First-principles data

According to hybrid DFT (HSE06), WBe₂TlF₈ in R3̄ has a calculated E_g of 3.55 eV. According to HISS, inverse Heusler CoMn₂Si has a calculated E_g of 0.00 eV. According to hybrid DFT (HSE06), PuMnSrO₆ in P3̄1c has a calculated E_g of 2.61 eV. At the hybrid DFT (HSE06) level, cubic Ca₂Si shows a calculated E_g of 1.02 eV. As measured, Ca2Si (Pnma) has a band gap of 0.9 eV (298 K, from conductivity slope or optical absorption edge, not stated which).